First-principles data

Q: What does hybrid DFT (HSE06) give for cubic Co1 Mn1 Rh1 Si1 [F-43m]?
A: The magnetic moment is 5.06 μB per formula unit.

Task: estimate the DFT (r2SCAN) result for KTh2(PO4)3 [P213].
Answer: magnetic moment 0.00 μB per formula unit

Task: estimate the r2SCAN+rVV10 result for monoclinic S6 Te1 Zn5 [C2/c].
Answer: magnetic moment 0.00 μB per formula unit

Q: What does PBE0 give for tetragonal Be1 K2 Sn1 Te4 [I-42m]?
A: The magnetic moment is 0.00 μB per formula unit.

Task: estimate the optB88-vdW result for monoclinic Cr1 Na2 Se4 Ti1 [P2/m].
Answer: magnetic moment 4.00 μB per formula unit

Task: estimate the HSEsol result for orthorhombic Al11 Ga4 Li5 N10 O10 [Pmc21].
Answer: magnetic moment 0.00 μB per formula unit

Task: estimate the vdW-DF2 result for monoclinic tungsten(IV) oxide.
Answer: magnetic moment 0.00 μB per formula unit

Q: What does hybrid DFT (HSE06) give for Ca3SbCl3 [Pm-3m]?
A: The magnetic moment is 0.00 μB per formula unit.

Task: estimate the DFT (r2SCAN) result for triclinic Ag1 O32 Sn8 W7 [P1] (remark: the magnetic order is undecided).
Answer: magnetic moment 1.00 μB per formula unit

Task: estimate the DFT (r2SCAN) result for cubic Cr1 Nb1 Ru1 Zn1 [F-43m].
Answer: magnetic moment 2.99 μB per formula unit

Q: What does DFT (r2SCAN) give for hexagonal C2 Cl2 Zr3 [P63/mmc]?
A: The magnetic moment is 0.00 μB per formula unit.

Task: estimate the hybrid DFT (HSE06) result for orthorhombic Mn1 O3 Pb2 [Immm] (remark: not the ground state).
Answer: magnetic moment 3.73 μB per formula unit

Task: estimate the DFT (r2SCAN) result for tetragonal Mn4 Ni15 V1 [P4/mmm].
Answer: magnetic moment 22.03 μB per formula unit

Q: What does DFT (r2SCAN) give for CoRuAlSi [P4/nmm] (remark: the magnetic order is undecided)?
A: The magnetic moment is 0.5 μB per formula unit.

Q: What does r2SCAN+U give for NiV5(PO4)6 [P1]?
A: The magnetic moment is 1.00 μB per formula unit.

Q: What does DFT (r2SCAN) give for monoclinic Cd2 Li2 O3 [C2/m]?
A: The magnetic moment is 0.00 μB per formula unit.

Q: What does DFT (r2SCAN) give for rhombohedral C1 Hf2 S1 [R-3m]?
A: The magnetic moment is 0.00 μB per formula unit.

Q: What does DFT (r2SCAN) give for Zr3Tl [Pm-3m]?
A: The magnetic moment is 0.00 μB per formula unit.

Task: estimate the rVV10 result for monoclinic Hf1 Se8 Ti2 V1 [P2/m] (remark: another spin order may be lower).
Answer: magnetic moment 1.31 μB per formula unit

Task: estimate the HSEsol result for Al2Se3 [Pna21].
Answer: magnetic moment 0.00 μB per formula unit

Task: estimate the DFT (r2SCAN) result for Lu2MnCo2 [Immm].
Answer: magnetic moment 0.00 μB per formula unit

Task: estimate the hybrid DFT (HSE06) result for tetragonal Cu1 Ge2 O6 Sn3 [P4mm] (remark: doubtful: a missing or small moment may come from starting with too little spin, or none).
Answer: magnetic moment 0.01 μB per formula unit

Task: estimate the DFT (r2SCAN) result for monoclinic Bi32 Ca15 O64 Zn1 [C2/m].
Answer: magnetic moment 0.00 μB per formula unit

Task: estimate the optB86b-vdW result for TiCrN2 [P4/mmm] (remark: other calculations of this phase find no net moment).
Answer: magnetic moment 2.41 μB per formula unit

Q: What does DFT (r2SCAN) give for trigonal Al2 Ca3 Si4 [P-3m1]?
A: The magnetic moment is 0.00 μB per formula unit.

Q: What does DFT-PBEsol give for Sr4GaSi3 [Pmm2]?
A: The magnetic moment is 0.00 μB per formula unit.

Q: What does r2SCAN+rVV10 give for monoclinic Co1 La4 N1 [C2/m]?
A: The magnetic moment is 0.42 μB per formula unit.

Q: What does DFT (r2SCAN) give for CoAlF6 [R-3] (remark: another spin order may be lower)?
A: The magnetic moment is 4.0 μB per formula unit.

Task: estimate the hybrid DFT (HSE06) result for monoclinic Hg1 Mg1 Mn2 S1 Te3 [Pm] (remark: not the ground state).
Answer: magnetic moment 10.00 μB per formula unit

Q: What does r2SCAN+rVV10 give for hexagonal S2 Sn1 Ta1 [P63/mmc]?
A: The magnetic moment is 0.00 μB per formula unit.

Q: What does r2SCAN+rVV10 give for tetragonal Ag2 Mg1 Si1 Te4 [I-42m]?
A: The magnetic moment is 0.00 μB per formula unit.

Task: estimate the DFT (r2SCAN) result for Rh2Si3Bi [R-3m].
Answer: magnetic moment 0.00 μB per formula unit